Calculated properties

Compound  Symmetry  Functional  Remark  Result
IrGdGe$_2$  #71  r²SCAN  metallic, and in good metals electrons carry most of the heat  K/G 2.14; v$_l$ 4.46 km s⁻¹; v$_t$ 2.39 km s⁻¹; Debye velocity 2.67 km s⁻¹; Debye temperature 297 K; minimum lattice thermal conductivity 0.72 W/(m·K)
InPt$_5$  #189  HSE06  -  lowest ω$_{opt}$(Γ) (< 0 if imaginary) 47.10 cm⁻¹